DFT results

In$_{2}$CuTiS$_{4}$ [Amm2], constrained to the In$_{2}$CuMnS$_{4}$ lattice; PBEsol+DMFT; coefficient of the T-linear term in the electronic heat capacity: 20.744 mJ/(mol K²)
MgTiAu4 [Cmmm]; PBEsol+DMFT; coefficient of the T-linear term in the electronic heat capacity: 6.618 mJ/(mol K²)
YRu$_{2}$Cd$_{3}$ [P6/mmm]; PBEsol+DMFT; coefficient of the T-linear term in the electronic heat capacity: 20.754 mJ/(mol K²)
HfFeRhAl [F$\bar{4}$3m], (110)-oriented surface, 8.6 Å slab; PBEsol+DMFT; coefficient of the T-linear term in the electronic heat capacity: 10.928 mJ/(mol K²)
Sc2Co3Ga [R-3m], -0.5% uniaxial strain along [1-100]; PBEsol+DMFT; coefficient of the T-linear term in the electronic heat capacity: 19.668 mJ/(mol K²)
Pt$_{4}$NiGa [Cmmm], (010)-oriented surface, 11.1 Å slab; PBEsol+DMFT; coefficient of the T-linear term in the electronic heat capacity: 22.236 mJ/(mol K²)
SrCo$_{2}$Ga$_{2}$, (100) thin film, slab thickness of about 10 Å; PBEsol+DMFT; coefficient of the T-linear term in the electronic heat capacity: 23.780 mJ/(mol K²)
TaCo$_{2}$ [I4/mmm]; PBEsol+DMFT; coefficient of the T-linear term in the electronic heat capacity: 50.37 mJ/(mol K²)